{"formula": "ordered Mg0.2Hg0.8O", "sg": "I4/m", "xc": "r²SCAN", "density ρ [g cm⁻³]": 11.00, "⟨d_NN⟩ [angstrom]": 2.199, "length of lattice vector a [angstrom]": 7.794, "lattice constant c [angstrom]": 4.507, "mean distance between the mercury site and the 6 closest atoms [angstrom]": 2.479}
{"formula": "rock-salt strontium oxide", "case": "ε_biax = +2.4% in the (110) plane", "xc": "r²SCAN", "density ρ [g cm⁻³]": 4.819, "⟨d_NN⟩ [angstrom]": 2.598, "shortest O nearest-neighbour distance [angstrom]": 2.598, "maximum first-shell bond length around oxygen [angstrom]": 2.647, "strain component in the direction normal to (110) [%]": -1.402, "measured": "unstrained SrO (rock-salt, Fm-3m): density = 5.1 g/cm³"}
{"formula": "VBiCa2O6", "sg": "Cmc2_1", "xc": "r²SCAN+U", "density ρ [g cm⁻³]": 4.93, "energy relative to the most stable decomposition products [meV atom⁻¹]": -40}
{"formula": "Ag3Bi4O12", "sg": "Im-3", "xc": "r²SCAN+rVV10", "density ρ [g cm⁻³]": 8.16, "energy relative to the most stable decomposition products [meV atom⁻¹]": 43, "crystal binding energy relative to isolated atoms [eV/atom]": 3.60, "total DOS at the Fermi energy [per eV per atom]": 0.25}
{"formula": "dihafnium sulfide", "sg": "P-3m1", "xc": "r²SCAN", "density ρ [g cm⁻³]": 11.15, "energy relative to the most stable decomposition products [meV atom⁻¹]": 30, "crystal binding energy relative to isolated atoms [eV/atom]": 6.37, "total DOS at the Fermi energy [per eV per atom]": 0.24, "measured": "Hf2S (P63/mmc): density = 11 g/cm³ (x-ray)"}
{"formula": "SrPt", "sg": "P63/mmc", "xc": "r²SCAN+rVV10", "density ρ [g cm⁻³]": 8.67, "energy relative to the most stable decomposition products [meV atom⁻¹]": -4, "crystal binding energy relative to isolated atoms [eV/atom]": 4.88, "total DOS at the Fermi energy [per eV per atom]": 0.36}
{"formula": "CoNiKSe2", "sg": "I-4m2", "xc": "GGA-PBEsol", "density ρ [g cm⁻³]": 5.39, "energy relative to the most stable decomposition products [meV atom⁻¹]": 25, "total DOS at the Fermi energy [per eV per atom]": 0.53}
{"formula": "TaScN2", "sg": "P6_3/mmc", "xc": "r²SCAN", "density ρ [g cm⁻³]": 9.83, "energy relative to the most stable decomposition products [meV atom⁻¹]": -77, "crystal binding energy relative to isolated atoms [eV/atom]": 7.26, "total DOS at the Fermi energy [per eV per atom]": 0.01}
{"formula": "Hf2Zr6C7", "sg": "P4332", "xc": "r²SCAN", "density ρ [g cm⁻³]": 7.90, "energy relative to the most stable decomposition products [meV atom⁻¹]": -2, "crystal binding energy relative to isolated atoms [eV/atom]": 7.68, "total DOS at the Fermi energy [per eV per atom]": 0.26}
{"formula": "Ag3Ge5P6", "sg": "I-43m", "xc": "r²SCAN", "density ρ [g cm⁻³]": 5.21, "energy relative to the most stable decomposition products [meV atom⁻¹]": -13, "crystal binding energy relative to isolated atoms [eV/atom]": 3.50}
{"formula": "Mn6SnPo4", "sg": "I4/mmm", "xc": "r²SCAN+rVV10", "density ρ [g cm⁻³]": 6.88, "crystal binding energy relative to isolated atoms [eV/atom]": 3.31}
{"formula": "CoBi2Te5", "sg": "I4/mmm", "xc": "r²SCAN+rVV10", "density ρ [g cm⁻³]": 7.64, "energy relative to the most stable decomposition products [meV atom⁻¹]": 245, "crystal binding energy relative to isolated atoms [eV/atom]": 2.82, "total DOS at the Fermi energy [per eV per atom]": 0.52}
{"formula": "Ca3S2F4", "sg": "Pmc2_1", "xc": "r²SCAN", "density ρ [g cm⁻³]": 2.92, "crystal binding energy relative to isolated atoms [eV/atom]": 5.02}
{"formula": "Ni4Ti2P3", "sg": "Pnma", "xc": "r²SCAN+rVV10", "density ρ [g cm⁻³]": 6.64, "energy relative to the most stable decomposition products [meV atom⁻¹]": 15, "crystal binding energy relative to isolated atoms [eV/atom]": 5.39, "total DOS at the Fermi energy [per eV per atom]": 0.64}
{"formula": "Ag2CuSeO4", "sg": "Fmmm", "xc": "r²SCAN+rVV10", "density ρ [g cm⁻³]": 6.56, "energy relative to the most stable decomposition products [meV atom⁻¹]": 292, "crystal binding energy relative to isolated atoms [eV/atom]": 3.42, "total DOS at the Fermi energy [per eV per atom]": 0.36}
{"formula": "Pt2CuAl", "sg": "I4/mmm", "xc": "r²SCAN+rVV10", "density ρ [g cm⁻³]": 14.65, "energy relative to the most stable decomposition products [meV atom⁻¹]": -52, "crystal binding energy relative to isolated atoms [eV/atom]": 5.78, "total DOS at the Fermi energy [per eV per atom]": 0.23}
{"formula": "ordered Ga0.2Al0.8N", "sg": "Imm2", "xc": "r²SCAN", "density ρ [g cm⁻³]": 3.88, "energy relative to the most stable decomposition products [meV atom⁻¹]": 21, "crystal binding energy relative to isolated atoms [eV/atom]": 5.53}
{"formula": "Al3La2Si", "sg": "Pmm2", "xc": "r²SCAN", "density ρ [g cm⁻³]": 4.40, "energy relative to the most stable decomposition products [meV atom⁻¹]": 8, "crystal binding energy relative to isolated atoms [eV/atom]": 4.52, "total DOS at the Fermi energy [per eV per atom]": 0.38}
{"formula": "Sc2Pt3Te3", "sg": "Imm2", "xc": "r²SCAN", "density ρ [g cm⁻³]": 9.23, "energy relative to the most stable decomposition products [meV atom⁻¹]": 77, "crystal binding energy relative to isolated atoms [eV/atom]": 5.00, "total DOS at the Fermi energy [per eV per atom]": 0.00}
{"formula": "hexagonal titanium diboride", "xc": "r²SCAN", "density ρ [g cm⁻³]": 4.52, "energy relative to the most stable decomposition products [meV atom⁻¹]": -259, "crystal binding energy relative to isolated atoms [eV/atom]": 6.79, "total DOS at the Fermi energy [per eV per atom]": 0.12, "measured": "density = 4.5 g/cm³ (pore-free), cohesive energy = 6.53 eV per atom (hexagonal, atomization energy from thermochemical data at 298 K)"}
{"formula": "SmThN2", "sg": "R-3m", "xc": "GGA-PBEsol", "density ρ [g cm⁻³]": 10.42, "energy relative to the most stable decomposition products [meV atom⁻¹]": 4, "total DOS at the Fermi energy [per eV per atom]": 0.29}
{"formula": "ZnAg2GeTe4", "sg": "I-4", "xc": "r²SCAN+rVV10", "density ρ [g cm⁻³]": 5.99, "energy relative to the most stable decomposition products [meV atom⁻¹]": -1, "crystal binding energy relative to isolated atoms [eV/atom]": 2.94}
{"formula": "molybdenum monoxide", "sg": "P4_2/mmc", "xc": "r²SCAN+U", "density ρ [g cm⁻³]": 6.50}
{"formula": "SnGe2TeSe2", "sg": "Cmc2_1", "xc": "r²SCAN+rVV10", "density ρ [g cm⁻³]": 5.52}